WCrMnGa in F-43m
functional: DFT (r2SCAN)
total magnetic moment per atom: 0.50 Bohr magnetons per atom